DFT results

Within SevenNet-0+D3(BJ) (machine-learned potential), Mo3NaS3 (space group No. 176) is found to have a cell volume (Z = 2) of 246.4 Å³.
Within PBEsol, GePb5 (space group No. 156) is found to have a cell volume (6 atoms) of 225.4 Å³ and a volume per atom of 37.57 Å³.